First-principles data

Q: What does DFT (r2SCAN) give for CaIn₅O₈ (F-43m, #216)?
A: The volume of the unit cell is 798.0 Å³ and the number of atoms in the cell is 56.

Q: What does DFT (PBEsol) give for Cs2SnTeO6 (R3)?
A: The volume of the unit cell (hexagonal axes, 30 atoms) is 575.2 Å³.

Task: estimate the DFT (r2SCAN) result for Cu₃Al₄Si₄ (Ibam, #72).
Answer: volume of the unit cell 667.5 Å³, number of formula units Z 4 and volume per atom 15.17 Å³

Q: What does r²SCAN+D3(BJ) give for AsSe₄SF (P1, #1)?
A: The volume of the unit cell (7 atoms) is 177.8 Å³.

Q: What does AM05 give for elemental ruthenium (Fm-3m, #225)?
A: The volume of the unit cell is 53.16 Å³ and the number of atoms in the cell is 4.

Task: estimate the DFT (r2SCAN) result for Zn₃Sc₂O₆ (R3m, #160).
Answer: volume of the unit cell (hexagonal axes, 33 atoms) 400.7 Å³

Q: What does DFT (r2SCAN) give for Hf₃TiRe₂Ni₂ (P-4m2, #115)?
A: The volume of the unit cell (8 atoms) is 129.0 Å³.

Q: What does r²SCAN+rVV10 give for aluminium orthophosphate (C2/c, #15)?
A: The volume of the unit cell is 1182 Å³ and the number of formula units Z is 16.